Co2Ni3Al2 in C2/m / PBEsol+DMFT / Sommerfeld coefficient γ 45.696 mJ/(mol K²)
GeSiO4 in P2/c / PBEsol / lowest zone-center optical phonon frequency (negative if imaginary) 206.2 cm⁻¹ / directionally averaged linear coefficient of thermal expansion (CTE) at 300 K 4.731 ×10⁻⁶ K⁻¹ / mode-averaged Grüneisen parameter at T = 300 K 1.259 / heat capacity C_p at 300 K 94.44 J/(mol K) / S(298.15 K) 64.14 J/(mol K)
YFeIrGe2 in I-4m2 / r2SCAN / energy above the convex hull 80 meV atom⁻¹ / atomization energy per atom 5.35 eV atom⁻¹ / DOS(E_F) 0.57 per eV per atom / unrenormalized Sommerfeld coefficient γ_0 6.70 mJ/(mol K²) / theoretical density 9.35 g/cm3 / formation energy per atom including spin-orbit coupling -0.615 eV atom⁻¹
Hf2RhAu in C2/m / r2SCAN / energy above the convex hull 0.0 meV atom⁻¹ / atomization energy per atom 6.17 eV atom⁻¹ / DOS(E_F) 0.51 per eV per atom / unrenormalized Sommerfeld coefficient γ_0 4.84 mJ/(mol K²) / theoretical density 14.51 g/cm3 / formation energy per atom including spin-orbit coupling -0.796 eV atom⁻¹
V2MoP3 in R32 / PBEsol / directionally averaged linear coefficient of thermal expansion (CTE) at 300 K 5.898 ×10⁻⁶ K⁻¹ / mode-averaged Grüneisen parameter at T = 300 K 1.338 / heat capacity C_p at 300 K 127.14 J/(mol K) / S(298.15 K) 115.08 J/(mol K)
Ti4Ni2Zn5 in P2/m / r2SCAN / energy above the convex hull 84 meV atom⁻¹ / atomization energy per atom 3.47 eV atom⁻¹ / DOS(E_F) 0.60 per eV per atom / unrenormalized Sommerfeld coefficient γ_0 15.5 mJ/(mol K²) / theoretical density 6.64 g/cm3
SrCaCu4 in Immm / r2SCAN / energy above the convex hull 57 meV atom⁻¹ / atomization energy per atom 3.29 eV atom⁻¹ / DOS(E_F) 0.38 per eV per atom / unrenormalized Sommerfeld coefficient γ_0 5.34 mJ/(mol K²) / theoretical density 5.11 g/cm3
Cu2CdO4 in I41/a / r2SCAN / C_v(50 K) 21.0 J/(mol K) / C_v(100 K) 55.3 J/(mol K) / C_v(200 K) 105.0 J/(mol K) / C_v(298 K) 132.3 J/(mol K) / C_v(600 K) 161.7 J/(mol K) / C_v(1000 K) 169.4 J/(mol K)
Cs2SO4 in Pnma / r2SCAN / vibrational entropy at 50 K 42.0 J/(mol K) / vibrational entropy at 100 K 95.2 J/(mol K) / vibrational entropy at 200 K 163.8 J/(mol K) / vibrational entropy at 298 K 211.4 J/(mol K) / vibrational entropy at 600 K 311.5 J/(mol K) / vibrational entropy at 1000 K 394.1 J/(mol K) [experiment: standard entropy = 212 J/(mol K) (orthorhombic)]
TaZrB4 in P6/mmm / PET-OMAD-S (machine-learned potential) / lowest zone-center optical phonon frequency (negative if imaginary) 165.0 cm⁻¹ / directionally averaged linear coefficient of thermal expansion (CTE) at 300 K 8.288 ×10⁻⁶ K⁻¹ / α_⊥c(300 K) 6.790 ×10⁻⁶ K⁻¹ / linear thermal expansivity along c at 300 K 11.28 ×10⁻⁶ K⁻¹ / mode-averaged Grüneisen parameter at T = 300 K 1.960 / heat capacity C_p at 300 K 100.80 J/(mol K)
BaCoAm2S5 in I4/mcm / r2SCAN / energy above the convex hull 25 meV atom⁻¹ / atomization energy per atom 4.67 eV atom⁻¹ / DOS(E_F) 0.76 per eV per atom / unrenormalized Sommerfeld coefficient γ_0 16.11 mJ/(mol K²) / theoretical density 6.90 g/cm3 / formation energy per atom including spin-orbit coupling -1.799 eV atom⁻¹
LiCrCl4 in Imma / r²SCAN+U / C_v(50 K) 28.2 J/(mol K) / C_v(100 K) 76.2 J/(mol K) / C_v(200 K) 121.8 J/(mol K) / C_v(298 K) 135.6 J/(mol K) / C_v(600 K) 145.8 J/(mol K) / C_v(1000 K) 148.2 J/(mol K)